Within r2SCAN+rVV10, La4AsTeSe2 [P2/m, No. 10] is found to have an energy above the convex hull of 21 meV/atom, a cohesive energy (E_coh) of 5.56 eV/atom, a D(E_F) of 0.46 per eV per atom, an unrenormalised electronic heat capacity coefficient of 8.64 mJ/(mol K²), a ρ of 6.37 g/cm³ and a spin-orbit-corrected formation energy per atom of -2.071 eV/atom.

Ti6NbMo2 [P-3m1] was studied in DFT (r2SCAN), where its energy above the convex hull equals 69 meV/atom, its cohesive energy (E_coh) equals 5.08 eV/atom, its D(E_F) equals 1.01 per eV per atom, its unrenormalised electronic heat capacity coefficient equals 21.33 mJ/(mol K²) and its ρ equals 6.31 g/cm³.

Within r2SCAN+U, V2MoF8 [C2/m, No. 12] is found to have a vibrational entropy at 50 K of 16 J/(mol K), a vibrational entropy at 100 K of 63 J/(mol K), a vibrational entropy at 200 K of 166 J/(mol K), a vibrational entropy at 298 K of 251 J/(mol K), a vibrational entropy at 600 K of 426 J/(mol K) and a vibrational entropy at 1000 K of 561 J/(mol K).

Ti2Ag [I4/mmm, No. 139] (-2% uniaxial strain along [100]) was studied in PBEsol+DMFT, where its Sommerfeld coefficient equals 6.120 mJ/(mol K²).

Within DFT (r2SCAN), YbTcO3 [R3c, No. 161] is found to have an energy above the convex hull of 104 meV/atom, a cohesive energy (E_coh) of 5.80 eV/atom, a D(E_F) of 0.33 per eV per atom, an unrenormalised electronic heat capacity coefficient of 3.85 mJ/(mol K²), a ρ of 8.82 g/cm³ and a spin-orbit-corrected formation energy per atom of -2.444 eV/atom.

Within DFT (r2SCAN), amorphous W-Ta-Si (21 at.% Ta and 11 at.% Si, balance W) (remark: a learned potential made the glass) is found to have a total DOS at the Fermi level of 0.62 per eV per atom and an unrenormalised electronic heat capacity coefficient of 1.8 ×10⁻⁴ k_B/K per atom.

Within DFT (r2SCAN), Ni3N [P6322] is found to have a vibrational entropy at 50 K of 5.2 J/(mol K), a vibrational entropy at 100 K of 24.8 J/(mol K), a vibrational entropy at 200 K of 65.2 J/(mol K), a vibrational entropy at 298 K of 96.0 J/(mol K), a vibrational entropy at 600 K of 158.8 J/(mol K) and a vibrational entropy at 1000 K of 208.4 J/(mol K).

Within PBEsol+DMFT, V2W2S7Te [P3m1, No. 156] is found to have a Sommerfeld coefficient of 36.77 mJ/(mol K²).

Zn2GaAl8 [C2/m, No. 12] was studied in DFT (r2SCAN), where its energy above the convex hull equals 44 meV/atom, its cohesive energy (E_coh) equals 3.09 eV/atom, its D(E_F) equals 0.35 per eV per atom, its unrenormalised electronic heat capacity coefficient equals 9.1 mJ/(mol K²) and its ρ equals 3.98 g/cm³.

Within DFT (r2SCAN), Hf3Ti3Sn [P6_3/m, No. 176] is found to have an energy above the convex hull of 75 meV/atom, a cohesive energy (E_coh) of 5.32 eV/atom, a D(E_F) of 0.79 per eV per atom, an unrenormalised electronic heat capacity coefficient of 13.09 mJ/(mol K²), a ρ of 9.48 g/cm³ and a spin-orbit-corrected formation energy per atom of -0.123 eV/atom.

Within PET-OMAD-S (machine-learned potential), Ti2Sn [P6_3/mmc, No. 194] is found to have an entropy S at T = 298.15 K of 94.41 J/(mol K).

LaNiAs2 [P4/nmm, No. 129] (double counting: fixed, bands: r2scan, kelvin: 600) was studied in r2SCAN+DMFT at 600 K with a fixed double counting, where its magnetic-ion share of the DMFT DOS at the gap edge where that share is smaller (0 if gapless or if a wide band sets the gap) equals 0.00 % and its electronic heat capacity coefficient by DMFT equals 9.04 mJ/(mol K²).

Within r2SCAN+U, harmonic, Ni4(PO4)3 [I-42d, No. 122] is found to have a r2SCAN+U vibrational entropy S_vib at 298 K of 289 J/(mol K), a min ω_ph(q) over cell-doubling q (r2SCAN+U, < 0 if imaginary) of 64 cm⁻¹, a r2SCAN+U top-to-bottom frequency ratio of the first phonon gap (1 if gapless) of 1.05, a r2SCAN+U maximum zone-center phonon frequency without the nonanalytic correction of 1051 cm⁻¹, a largest imaginary phonon frequency (r2SCAN+U, reported as negative, 0 if none) of 0 cm⁻¹ and a r2SCAN+U frequency of the lowest zone-center optical mode (imaginary reported as negative) of 71 cm⁻¹.

Within r2SCAN+rVV10, PtAsS4 [C2/m, No. 12] is found to have a vibrational entropy at 50 K of 13.8 J/(mol K), a vibrational entropy at 100 K of 46.2 J/(mol K), a vibrational entropy at 200 K of 113.4 J/(mol K), a vibrational entropy at 298 K of 164.4 J/(mol K), a vibrational entropy at 600 K of 263.4 J/(mol K) and a vibrational entropy at 1000 K of 338.4 J/(mol K).

PbGa2O4 [Ama2, No. 40] was studied in first-order quasi-harmonic phonons in HSE06 (with r2SCAN's k-mesh correction), where its HSE06 bulk modulus (Reuss average) at room temperature equals 58.8 GPa, its linear expansion coefficient α averaged over 300–1000 K with the HSE06 hybrid functional equals 7.4 ppm/K, its α_L (directional avg., 300 K, HSE06) equals 6.3 ppm/K, its average Grüneisen parameter at room temperature (HSE06) equals 0.54, its HSE06 isobaric heat capacity at room temperature equals 136.5 J/(mol K) and its thermal pressure coefficient γ_V at room temperature calculated with HSE06 equals 1.12 MPa/K.

Be3(BO3)(CO3)(OH) [P1, No. 1] was studied in a learned potential, quasi-harmonic to first order, at constant pressure, on a structure that the potential relaxed and DFT didn't, where its C_p at room temperature (MLIP) equals 164 J/(mol K).